Computed values

| compound | symmetry | theory | remark | result |
|---|---|---|---|---|
| FeRh$_2$O$_6$ | #162 | HSE06 | - | computed gap of one spin 2.45 eV |
| SrSiP$_2$ | #122 | r2SCAN shifted to the HSE06 gap | - | computed onset above band gap 0.77 eV; onset of direct absorption at 10 per μm 3.23 eV; direct absorption at 589 nm 0.037 per μm; efficiency of an ideal solar cell 0.5 μm thick by direct absorption 8.7 % |
| P-4m2 CdZnTe2(100) [zincblende (110)] on P42/mnm MgF2(110) | - | r2SCAN+rVV10 with HSE06 band edges | - | valence offset (film less substrate) 5.62 eV; conduction offset (film less substrate) -2.48 eV |
| Hg$_3$Zn$_3$SSe$_5$ | #156 | Stillinger-Weber (force field) | without LO-TO splitting | highest zone-center phonon frequency 344 cm-1 |
| Ni$_{12}$SiSb$_3$ | #123 | r2SCAN | - | colour CIELAB (L*) 82; colour CIELAB (a*) 1; colour CIELAB (b*) 11; colour CIELAB (C*) 11 |
| WPd2Pt | P4mm | r2SCAN | - | states at the Fermi level 0.79 per eV per atom |
| C9H6FNO3S | P-1 | r2SCAN | - | r2SCAN gap without the coupling 3.28 eV |
| NbMnB$_2$ | #62 | r2SCAN | - | states at the Fermi level per eV per atom of its element (Nb 4d) 0.46; states at the Fermi level per eV per atom of its element (Mn 3d) 0.73; states at the Fermi level per eV per atom of its element (B 2p) 0.082 |